DFT results

- BeTe₂Zn (space group Cm): PET-MAD-S 1.6 (machine-learned potential) unit cell volume 204.8 Å³, number of formula units Z 2
- Co₂NbSi (space group Cm): r2SCAN cell volume V 295.7 Å³, number of formula units Z 6
- CaCu (space group P21/m): r2SCAN unit-cell volume (Z = 10) 471.4 Å³
- Hg₂MgTe₆Zn₃ (space group Pmm2): HSE06 volume of the unit cell 381.9 Å³, number of formula units Z 1, volume per atom 31.82 Å³
- Ca₂O₆PSb (space group Fm-3m): PBE conventional cell volume (Z = 4) 487.9 Å³, volume per atom 12.20 Å³
- ferroelectric orthorhombic HfO₂: PBEsol conventional cell volume (Z = 4) 130.7 Å³
- Ta3FeAl2C (space group Fd-3m): r2SCAN volume of the unit cell 1550 Å³, number of atoms in the cell 112
- As₂Ga₄PSb (space group I-4): GFN1-xTB (tight binding) volume of the unit cell 395.9 Å³, number of atoms in the cell 16
- Zn3SnTe4 (space group I-42m): PET-OMat-S (machine-learned potential) unit cell volume (16 atoms) 535.0 Å³, volume per atom 33.44 Å³
- Ti (space group Fd-3m): PBEsol conventional cell volume 416.5 Å³, number of atoms in the cell 24
- L12 Ni₃Pt (space group Pm-3m): SCAN unit cell volume 46.36 Å³, number of atoms in the cell 4
- Ge₄InKS₄Se₆ (space group I-4): r²SCAN+rVV10 unit cell volume 1088 Å³, number of atoms in the cell 32, volume per atom 33.99 Å³
- CdH₆Sr₂ (space group P-3m1): r2SCAN cell volume V 113.2 Å³, number of atoms in the cell 9, volume per atom 12.58 Å³
- CLa₂NNi₄Sb₂ (space group C2/m): BEEF-vdW unit cell volume (20 atoms) 341.1 Å³, volume per atom 17.06 Å³
- Au4Se4Br3F (space group P1): r2SCAN unit cell volume 340.3 Å³, number of atoms in the cell 12, volume per atom 28.36 Å³
- BaO₃Ta (space group Pm-3m): r2SCAN conventional cell volume (5 atoms) 68.72 Å³
- Cs₂CuNbSe₄ (space group Fddd): HSE06 unit cell volume (64 atoms) 2250 Å³
- AlGa₂N₅Sc₂ (space group R3m): PET-OMat-S (machine-learned potential) volume of the conventional unit cell (hexagonal axes) 306.4 Å³, number of formula units Z 3, volume per atom 10.21 Å³
- S₃SbSc (space group C2/m): LDA unit-cell volume 403.0 Å³, number of atoms in the cell 20
- Ge₂S₅Sb₂ (space group P-3m1): r2SCAN volume of the conventional unit cell (Z = 1) 218.3 Å³, volume per atom 24.26 Å³
- Cu₂GeS₆Sb₂ (space group I-42m): optB86b-vdW volume of the conventional unit cell (44 atoms) 1061 Å³, volume per atom 24.12 Å³
- GaInP₂ (space group Amm2): GFN1-xTB (tight binding) cell volume V 770.5 Å³, number of atoms in the cell 32, volume per atom 24.08 Å³
- C₃NbRuW (space group Cm): r²SCAN+SOC volume of the conventional unit cell 126.0 Å³, number of atoms in the cell 12
- tetragonal O₃SrTi (space group I4/mcm): PBEsol cell volume V (Z = 4) 236.1 Å³
- one-dimensional long-period superstructure Cu₃Pd (space group P4/mmm): r2SCAN cell volume 348.3 Å³, number of formula units Z 7, volume per atom 12.44 Å³
- GaInO₆Sc₂ (space group R3): PBEsol unit cell volume (hexagonal axes) 341.4 Å³, number of atoms in the cell 30, volume per atom 11.38 Å³
- Cs₂Te (space group Fm-3m): r2SCAN unit cell volume 720.1 Å³, number of atoms in the cell 12, volume per atom 60.01 Å³
- rock-salt GeS (space group Fm-3m): PET-OMat-S (machine-learned potential) cell volume V 160.7 Å³, number of atoms in the cell 8, volume per atom 20.09 Å³
- TiTaGe (space group P4/nmm): PET-OMat-S (machine-learned potential) unit-cell volume (Z = 2) 103.8 Å³
- C₇Sc₅V₂ (space group Cmmm): PBE unit cell volume 343.3 Å³, number of atoms in the cell 28, volume per atom 12.26 Å³
- AgC₂Cs (space group P4₂/mmc): LDA (remark: doubtful: it relaxed to a cell whose proportions differ from the given one's by over 8%) cell volume (8 atoms) 217.4 Å³
- B₂CaO₆Ti (space group R-3): HSEsol unit-cell volume (hexagonal axes, Z = 3) 306.0 Å³